Calculations on Zr₃PtCu₂Al₃ (P-62m) with DFT-r2SCAN yield an unsigned quadrupole coupling constant (QCC) of Cu of 14.4 MHz, a highest-frequency Cu NQR line of 7.22 MHz, an aluminum electric field gradient (Vzz) of -0.62 ×10²¹ V/m², an Al quadrupolar asymmetry parameter ηQ of 0.90, an unsigned quadrupole coupling constant (QCC) of Al of 2.19 MHz and a highest-frequency Al NQR line of 0.589 MHz.
Calculations on Ti3Ir (Fm-3m) with DFT-r2SCAN yield a heat of formation of -0.56 eV per atom.
Calculations on Ca₄CoCuAg₂N₂ (I4/mmm) (at the lattice parameters of Sr₄CoCuAg₂N₂) with DFT (LDA) yield a calculated E_gap of 0.00 eV.
Calculations on Sr2Au7Sn (P-4m2) with DFT-r2SCAN yield an unscreened plasma frequency of 4.30 eV, a √⟨v_F²⟩ of 7.84 ×10⁵ m/s, a ρλ of 21.7 ×10⁻¹⁶ Ω m², a minimum plasma energy ħω_p of 3.33 eV, a highest plasma frequency ωp in any direction of 4.70 eV and a ρ × λ (best axis) of 18.1 ×10⁻¹⁶ Ω m².
With the study of a defect (r2SCAN+rVV10, along one configuration coordinate), we obtain for As on Se's site in Ge4Se9 (Pca21) a FWHM of the defect emission band at room temperature of 0.29 eV and a defect Huang-Rhys factor S of 9.1.
Calculations on Ba₃V(BO₃)₃ (R-3) with DFT-HSE06 yield a calculated minimum direct band gap of 3.17 eV.
Calculations on SrGaP (P3m1) with DFT-HSE06 yield a calculated E_gap of 0.15 eV.
With DFT-r2SCAN, we obtain for Zr4InSn (P4/mcc) a mean Bader charge on zirconium atoms of 0.76 e, a mean Bader charge on indium atoms of -1.48 e and a mean Bader charge on tin atoms of -1.55 e.
Calculations on Rh2CrGe (P4/mmm) with DFT-r2SCAN yield a net magnetization of 0.00 μB/atom.
Calculations on a fluorine-for-tellurium substitution (FTe) in copper tantalum telluride (P-43m) with r2SCAN+rVV10 with HSE06 band edges (remark: further charges may be stable) yield a ZPL energy for hole capture by the -1 charge state of 1.42 eV, a dFC (hole capture, initial charge state -1) of 0.04 eV, a luminescence band maximum for radiative capture of a hole by the defect with charge -1 of 1.38 eV and a full width at half maximum of the emission band at room temperature for hole capture at charge -1 of 0.10 eV.
With DFT-r2SCAN, we obtain for MgNiPd₄Ga₂ (P4/mmm) a reflectance at 450 nm of 56 %, a reflectance at 550 nm of 60 %, a reflectance at 633 nm of 66 % and a reflectance at 650 nm of 67 %.
With DFT-r2SCAN, we obtain for Y2AgZn3Ga4 (P-4m2) an elastic stiffness C11 of 135 GPa, an elastic stiffness C12 of 48.4 GPa, an elastic stiffness C13 of 72.5 GPa, an elastic stiffness C33 of 136 GPa, an elastic stiffness C44 of 47.7 GPa and an elastic stiffness C66 of 45.7 GPa.